Simulation summary

compound & space group & theory & result \\
\hline
Ag4Cu & P4/nmm & PBEsol & unit cell volume (Z = 2) 156.4 Å³; volume per atom 15.64 Å³ \\
HfTiSi4 & Amm2 & PET-OMAD-S (machine-learned potential) & cell volume V 178.9 Å³; number of formula units Z 2 \\
bismuth selenobromide (BiSeBr) & P2_1/m & PET-MAD-S 1.6+D3(BJ) (machine-learned potential) & volume of the unit cell (Z = 2) 192.9 Å³ \\
TiMoRu3Ir3 & P4mm & r²SCAN & cell volume 113.6 Å³; number of formula units Z 1; volume per atom 14.20 Å³ \\
SrGe2Te3 & Immm & r²SCAN & unit-cell volume 369.5 Å³; number of formula units Z 2 \\
Na4HgP2 & R-3m & PBEsol & unit cell volume (hexagonal axes, 21 atoms) 543.3 Å³ \\
Y5Re2O12 & C2/m & r²SCAN & conventional cell volume 497.0 Å³; number of formula units Z 2 \\
Mo4CP & I422 & PBEsol & unit-cell volume 152.5 Å³; number of formula units Z 2; volume per atom 12.71 Å³ \\
CdZnTeSe & I2_12_12_1 & PBE & cell volume V 469.5 Å³; number of formula units Z 4 \\
Nb3WCN2 & Imm2 & HSE06 & cell volume V 162.2 Å³; number of atoms in the cell 14 \\
ordered Sc0.5Ga0.5N & R-3m & PET-OMat-S (machine-learned potential) & unit cell volume (hexagonal axes, 12 atoms) 128.1 Å³ \\
Cd4Ag & I4/m & PET-MAD-S 1.6 (machine-learned potential) & volume of the conventional unit cell (10 atoms) 201.3 Å³ \\